Compound & Symmetry & Method & Long-wavelength limit of the optical refractive index n$_{∞}$ & ε$_{∞}$ & Index of refraction n for 589 nm light & Long-wavelength Δn & Δn at 589 nm & Direct absorption edge (α = 1 μm⁻¹) [eV] \\
\hline
Sr8Bi4H2O & I4/mmm & r2SCAN shifted to the HSE06 gap + spin-orbit coupling & 2.93 & 8.57 & 3.62 & 0.080 & 0.111 & 1.16 \\